## Mo4TcSi3 [I4/mcm], spin-orbit: if heavy
anisotropic Eliashberg theory in r2SCAN results
superconducting transition temperature from anisotropic Eliashberg theory in r2SCAN, including any correction for spin-orbit coupling: 6.3 K